DFT results

r2SCAN+rVV10 with HSE06 band edges gives Ba vacancy in Ba4In2Te2Se5 (space group P4/mbm) (site 4g at 0.15 0.66 0, in the growth that favours it most) (remark: further charges may be stable) a defect formation energy at the valence band maximum (q = 0) of 1.87 eV, a defect formation energy at the valence band maximum (q = -1) of 2.34 eV and a defect formation energy at the valence band maximum (q = -2) of 3.29 eV.
r2SCAN+rVV10 with HSE06 band edges predicts that a F dopant on a S site (F_S) in monoclinic InSbS (space group #12) (at the defect's most favorable μ limit) (remark: further charges may be stable) has a defect formation energy at the valence band maximum (q = +1) of 0.45 eV, a defect formation energy at the valence band maximum (q = 0) of 1.35 eV, a defect formation energy at the valence band maximum (q = -1) of 2.21 eV, a defect formation energy at the valence band maximum (q = -2) of 4.02 eV and a defect formation energy at the valence band maximum (q = -3) of 5.34 eV.
r2SCAN+rVV10 with HSE06 band edges predicts that interstitial H in alpha-SnS (space group Pnma) (in the growth that favours it most) has a defect formation energy at the valence band maximum (q = +1) of 0.91 eV and a defect formation energy at the valence band maximum (q = -1) of 2.74 eV.
r2SCAN with HSE06 band edges gives a Mg dopant on an In site (Mg_In) in wolframite NbInO4 (at the defect's most favorable μ limit) a defect formation energy at the valence band maximum (q = +1) of 0.81 eV, a defect formation energy at the valence band maximum (q = 0) of 1.72 eV and a defect formation energy at the valence band maximum (q = -1) of 2.64 eV.
r2SCAN+rVV10 with HSE06 band edges predicts that a Pr dopant on a Sc site (Pr_Sc) in orthorhombic Sc2TeS2 (space group #71) (at the defect's most favorable μ limit) has a defect formation energy at the valence band maximum (q = 0) of 0.99 eV.
r2SCAN with HSE06 band edges gives H in an interstitial position (H_i) in orthorhombic Ga4CaBaO8 (space group #44) (at the defect's most favorable μ limit) (remark: further charges may be stable) a defect formation energy at the valence band maximum (q = +1) of -2.45 eV and a defect formation energy at the valence band maximum (q = -1) of 5.85 eV.
r2SCAN with HSE06 band edges predicts that a Cd-on-Zn antisite defect (Cd_Zn) in monoclinic Zn2CdS3 (space group #9) (Wyckoff site 4a, (x, y, z) = (0.0, 0.25, 0.5), atomic chemical potentials minimizing the defect formation energy) has a defect formation energy at the valence band maximum (q = 0) of 0.11 eV.
r2SCAN+rVV10 with HSE06 band edges predicts that Sn on Sb's site in RbSbS2 (space group P-1) (site 2i at 0.28 0.99 0.59, in the growth that favours it most) has a defect formation energy at the valence band maximum (q = +1) of -0.30 eV, a defect formation energy at the valence band maximum (q = 0) of 0.48 eV and a defect formation energy at the valence band maximum (q = -1) of 1.73 eV.